DFT results

When YAl4GaN6 (space group P3m1) is calculated with PBEsol, the volume of the conventional unit cell is 140.5 Å³ and the number of formula units Z is 1.

We ran r2SCAN on GdSi2 (space group I41/amd) and found that its volume of the conventional unit cell (Z = 4) is 233.2 Å³.

We ran HSE06+D3 on ordered Bi2Te1.5S1.5 (space group R3m, #160) and found that its volume of the conventional unit cell (hexagonal axes) is 848.1 Å³ and its number of atoms in the cell is 30.

When Ge3SiO8 (space group Immm) is calculated with rigid-ion Morse (force field), the volume of the conventional unit cell is 219.5 Å³ and the number of formula units Z is 2.

We ran r2SCAN on TiRuO4 (space group Cmmm, #65) and found that its volume of the conventional unit cell is 126.6 Å³, its number of formula units Z is 2 and its volume per atom is 10.55 Å³.

We ran optB88-vdW on rock-salt YAs (space group Fm-3m) and found that its volume of the conventional unit cell (8 atoms) is 197.4 Å³ and its volume per atom is 24.67 Å³.

When CsRbMgSe2 (space group I-4m2, #119) is calculated with r2SCAN+rVV10, the volume of the conventional unit cell (10 atoms) is 366.5 Å³.

When WP2 (space group Cmc21) is calculated with PBEsol, the volume of the conventional unit cell (12 atoms) is 173.7 Å³.

When Be2HgSSe2 (space group Cmc21, #36) is calculated with r2SCAN, the volume of the conventional unit cell (24 atoms) is 468.6 Å³.

When AcCuOTe (space group P4/nmm) is calculated with HSE06, the volume of the conventional unit cell (8 atoms) is 175.2 Å³.

When K2NiF4-type Ba2SnO4 is calculated with MS1, the volume of the conventional unit cell is 232.5 Å³ and the number of atoms in the cell is 14.

When KMoAsS (space group R3m) is calculated with r2SCAN+rVV10, the volume of the conventional unit cell (hexagonal axes, 12 atoms) is 241.7 Å³ and the volume per atom is 20.14 Å³.

When ordered AgTe0.5S1.5 (space group Cc, #9) is calculated with r2SCAN+rVV10, the volume of the conventional unit cell (24 atoms) is 541.7 Å³ and the volume per atom is 22.57 Å³.

We ran HSE06+D3 on Bi2SeS2 (space group R-3m) and found that its volume of the conventional unit cell (hexagonal axes, Z = 3) is 386.8 Å³.

We ran PBEsol on orthorhombic tridymite (SiO2) (space group C2221, #20) and found that its volume of the conventional unit cell (Z = 8) is 367.2 Å³ and its volume per atom is 15.30 Å³.

We ran PET-OMat-S (machine-learned potential) on Hf2Cr3N5 (space group I4/mmm, #139) (remark: not the ground state) and found that its volume of the conventional unit cell (20 atoms) is 205.6 Å³ and its volume per atom is 10.28 Å³.